Calculated properties

Ti4CSb in C2/c / DFT (r2SCAN) / Fermi-level DOS projected onto Ti 3d orbitals (per eV per Ti atom) 0.90 / Fermi-level DOS projected onto C 2p orbitals (per eV per C atom) 0.068 / Fermi-level DOS projected onto Sb 5s orbitals (per eV per Sb atom) 0.015 / Fermi-level DOS projected onto Sb 5p orbitals (per eV per Sb atom) 0.083
La2Ge9 in Pmmn / DFT (r2SCAN) / Fermi-level DOS projected onto La 5d orbitals (per eV per La atom) 0.35 / Fermi-level DOS projected onto La 4f orbitals (per eV per La atom) 0.11 / Fermi-level DOS projected onto Ge 4s orbitals (per eV per Ge atom) 0.038 / Fermi-level DOS projected onto Ge 4p orbitals (per eV per Ge atom) 0.22
GaSn$_{5}$ in Cmmm, No. 65 / DFT (r2SCAN) / Fermi-level DOS projected onto Ga 4s orbitals (per eV per Ga atom) 0.11 / Fermi-level DOS projected onto Ga 4p orbitals (per eV per Ga atom) 0.32 / Fermi-level DOS projected onto Sn 5s orbitals (per eV per Sn atom) 0.087 / Fermi-level DOS projected onto Sn 5p orbitals (per eV per Sn atom) 0.42
La$_{2}$Rh$_{4}$Ga$_{3}$ in Cmce, No. 64 / DFT (r2SCAN) / Fermi-level DOS projected onto La 5d orbitals (per eV per La atom) 0.37 / Fermi-level DOS projected onto La 4f orbitals (per eV per La atom) 0.054 / Fermi-level DOS projected onto Rh 4d orbitals (per eV per Rh atom) 0.32 / Fermi-level DOS projected onto Ga 4s orbitals (per eV per Ga atom) 0.056 / Fermi-level DOS projected onto Ga 4p orbitals (per eV per Ga atom) 0.32